Simulation summary

## HfRhPdAg (Pmmm)
optPBE-vdW results
conventional cell volume: 66.02 Å³
number of atoms in the cell: 4

## Mn$_3$Fe$_9$Co$_2$Ni (Cm)
r²SCAN results
remark: doubtful
volume of the conventional unit cell: 368.1 Å³
number of atoms in the cell: 30

## La$_2$SnN$_2$S$_2$ (P$\bar{6}$m2)
PET-MAD-S 1.6 (machine-learned potential) results
volume of the unit cell: 143.2 Å³
number of formula units Z: 1

## IrRu$_7$ (Fm$\bar{3}$m)
PBEsol results
cell volume V: 429.9 Å³
number of formula units Z: 4

## YGa$_3$N$_4$ (P$\bar{6}$m2)
MACE-MPA-0 (machine-learned potential) results
unit cell volume (Z = 1): 104.3 Å³

## ruthenium diboride (RuB$_2$) (Fddd)
PBE results
unit-cell volume (24 atoms): 215.1 Å³
volume per atom: 8.963 Å³

## aluminum monosulfide (AlS) (Fm$\bar{3}$m)
PET-OMat-S (machine-learned potential) results
conventional cell volume: 141.3 Å³
number of formula units Z: 4

## PdSnSeS2 (C2/m)
rVV10 results
cell volume V (20 atoms): 502.1 Å³
volume per atom: 25.10 Å³